Calculated properties

BaAl2TiO6 (R-3) by mTASK → electron band mass 2.84 mₑ
rhombohedral AcMgPbI (No. 166) by r2SCAN+rVV10 → electron band mass 0.49 mₑ